We ran r²SCAN on CaB2NbO6 (space group R-3) and found that its electronic DOS in a window of about ±0.4 eV centered on the Fermi energy is 0.680 states/eV per atom. We ran r²SCAN+U on MoF3 (space group R-3c) and found that its pressure coefficient of the band gap dE_g/dP is -7.2 meV/GPa, its calculated volume deformation potential of the band gap aV is 0.16 eV, its calculated direct-gap volume deformation potential aV is -0.66 eV, its slope of ln(magnetic moment) vs. ln(volume) is -0.01 and its B is 22.4 GPa.